Co-substituted Cu₆Sn₅ (2 of 12 Cu sites) by r²SCAN -> volume change on formation from the elements -7.70 %, enthalpy of formation from the elements -0.0508 eV/atom, decomposition energy (compound minus competing phases) -0.0036 eV/atom
Co-substituted Cu₂Al₃ (2 of 8 Cu sites) by r²SCAN -> volume change on formation from the elements 1.01 %, enthalpy of formation from the elements -0.315 eV/atom, decomposition energy (compound minus competing phases) -0.023 eV/atom
Fe3Sn2 with Pt on 4 of 12 Fe sites by r²SCAN (remark: it fails the test of stability) -> volume change on formation from the elements -5.14 %, enthalpy of formation from the elements -0.1809 eV/atom, decomposition energy (compound minus competing phases) 0.1325 eV/atom
pure Pt₃Pb by r²SCAN -> volume change on formation from the elements -11.0 %, enthalpy of formation from the elements -45.6 kJ/mol, decomposition energy (compound minus competing phases) 13.2 kJ/mol, elastic modulus (E) 134 GPa, bulk modulus 192 GPa, shear modulus of elasticity 49 GPa